Simulation summary

rhombohedral ZnAuPdBa (space group R3m, No. 160) was studied in r²SCAN, where its energy above the convex hull equals 70 meV/atom, its E_coh equals 3.38 eV/atom, its DOS at E_F equals 0.30 per eV per atom, its band value of the electronic specific heat coefficient equals 2.84 mJ/(mol K²), its theoretical density equals 8.60 g/cm^3 and its spin-orbit-corrected formation energy per atom equals -0.623 eV/atom. orthorhombic Zn2RuLa5 (space group Pbam, No. 55) was studied in r²SCAN, where its energy above the convex hull equals 23 meV/atom, its E_coh equals 3.89 eV/atom, its DOS at E_F equals 1.01 per eV per atom, its band value of the electronic specific heat coefficient equals 19.04 mJ/(mol K²) and its theoretical density equals 6.57 g/cm^3.